Simulation summary

Task: estimate the r2SCAN+rVV10 result for Sr3AlSb3 (space group Pnma).
Answer: avg. Bader charge (Sr) 1.40 e, avg. Bader charge (Al) 1.48 e and avg. Bader charge (Sb) -1.90 e

Task: estimate the r²SCAN result for Y3Fe2CoNi6 (space group R-3m).
Answer: avg. Bader charge (Y) 1.56 e, avg. Bader charge (Fe) 0.02 e, avg. Bader charge (Co) -0.59 e and avg. Bader charge (Ni) -0.69 e

Task: estimate the r²SCAN result for Y3RuSi2 (space group Pnma).
Answer: avg. Bader charge (Y) 1.57 e, avg. Bader charge (Ru) -1.60 e and avg. Bader charge (Si) -1.56 e

Task: estimate the r2SCAN+rVV10 result for RbTl5Br6 (space group C2/m).
Answer: avg. Bader charge (Rb) 0.83 e, avg. Bader charge (Tl) 0.67 e and avg. Bader charge (Br) -0.70 e

Task: estimate the r²SCAN result for Ag2Cr3TaS8 (space group P2221).
Answer: avg. Bader charge (Ag) 0.48 e, avg. Bader charge (Cr) 1.40 e, avg. Bader charge (Ta) 2.16 e and avg. Bader charge (S) -0.92 e

Q: What does r2SCAN+U give for MgFeAlCr3O8 (space group P1)?
A: The avg. Bader charge (Mg) is 1.75 e, the avg. Bader charge (Fe) is 1.44 e, the avg. Bader charge (Al) is 2.58 e, the avg. Bader charge (Cr) is 1.85 e and the avg. Bader charge (O) is -1.41 e.

Q: What does r2SCAN+rVV10 give for C6H6N2O (space group P21/c)?
A: The avg. Bader charge (C) is 0.43 e, the avg. Bader charge (H) is 0.23 e, the avg. Bader charge (O) is -1.26 e and the avg. Bader charge (N) is -1.32 e.

Q: What does r2SCAN+U give for Na2CrF4 (space group P21/c)?
A: The avg. Bader charge (Na) is 0.90 e, the avg. Bader charge (Cr) is 1.56 e and the avg. Bader charge (F) is -0.84 e.